Computed values

optB88-vdW gives orthorhombic Co2NiPtAl4 in No. 25 (remark: another spin order may be lower) a total magnetic moment of 1.11 μB per formula unit.
r2SCAN gives orthorhombic Sr2Cu2O5 in No. 47 a total magnetic moment of 0.00 μB per formula unit.
r2SCAN gives orthorhombic TlFeBr3 in No. 62 (remark: other calculations of this phase find no net moment) a total magnetic moment of 4.0 μB per formula unit.
PBEsol predicts that orthorhombic CrGe2S3 in No. 71 (remark: another spin order may be lower) has a total magnetic moment of 4.00 μB per formula unit.
r2SCAN+rVV10 gives rhombohedral SrCuIO6 in No. 146 (remark: the magnetic order is undecided) a total magnetic moment of 0.00 μB per formula unit.
r2SCAN+U predicts that MnUF7 in Imma has a total magnetic moment of 6.00 μB per formula unit.
r2SCAN predicts that Ti2NbIr in P42/mmc has a total magnetic moment of 0.00 μB per formula unit.
HSE06 predicts that Y3TiO in Pm-3m (remark: another spin order may be lower) has a total magnetic moment of 3.15 μB per formula unit.
r2SCAN gives monoclinic Li5Co2Mn5O12 in No. 5 (remark: another spin order may be lower) a total magnetic moment of 25.99 μB per formula unit.
r2SCAN gives YScCu2Ge2 in P-3m1 a total magnetic moment of 0.00 μB per formula unit.
r2SCAN gives orthorhombic Ti5VCrBi in No. 25 a total magnetic moment of 0.00 μB per formula unit.
r2SCAN predicts that BaTi2SnO6 in R3m has a total magnetic moment of 0.00 μB per formula unit.
r2SCAN predicts that tetragonal Sc2PdAl8 in No. 123 has a total magnetic moment of 0.00 μB per formula unit.
HSE06 gives Sr3ZnGa8(SeO3)16 in P1 a total magnetic moment of 0.00 μB per formula unit.
r2SCAN+rVV10 gives hexagonal SrIr in No. 194 a total magnetic moment of 0.00 μB per formula unit.
r2SCAN gives La2SiO5 in P21/c a total magnetic moment of 0.00 μB per formula unit.
r2SCAN predicts that tetragonal LuTl3 in No. 139 has a total magnetic moment of 0.00 μB per formula unit.
r2SCAN+rVV10 predicts that YScTe6 in Pmmn has a total magnetic moment of 0.00 μB per formula unit.
r2SCAN gives hexagonal EuCdSi in No. 194 a total magnetic moment of 7.00 μB per formula unit.
r2SCAN+rVV10 predicts that tetragonal BaCdAsF in No. 129 has a total magnetic moment of 0.00 μB per formula unit.
r2SCAN gives tetragonal RbLiBr2 in No. 122 a total magnetic moment of 0.00 μB per formula unit.
r2SCAN+rVV10 gives monoclinic Ag4AuSbTe4 in No. 9 a total magnetic moment of 0.00 μB per formula unit.
PBEsol predicts that tetragonal BaPbRu2O6 in No. 125 (remark: another spin order may be lower) has a total magnetic moment of 2.81 μB per formula unit.
r2SCAN+rVV10 predicts that triclinic Zn3Al(Br3)(OH)8 in No. 2 has a total magnetic moment of 0.00 μB per formula unit.
r2SCAN gives orthorhombic ZnSnN2 in No. 33 a total magnetic moment of 0.00 μB per formula unit.
r2SCAN gives ScV6Ge6 in P6/mmm a total magnetic moment of 0.00 μB per formula unit.
r2SCAN predicts that Sc2Mn3Cu9Sb7 in P-6 (remark: the magnetic order is undecided) has a total magnetic moment of 0.00 μB per formula unit.
r2SCAN+rVV10 gives rhombohedral CdCN2 in No. 166 a total magnetic moment of 0.00 μB per formula unit.
r2SCAN predicts that Mn4FeH in I4/m has a total magnetic moment of 0.00 μB per formula unit.
PBE gives LaFeSi in I41md (remark: another spin order may be lower) a total magnetic moment of 1.63 μB per formula unit.
PBEsol predicts that monoclinic Ca2CoNi2 in No. 12 (remark: not the ground state) has a total magnetic moment of 0.00 μB per formula unit.
r2SCAN+rVV10 predicts that orthorhombic AgCd2AlS4 in No. 31 has a total magnetic moment of 0.00 μB per formula unit.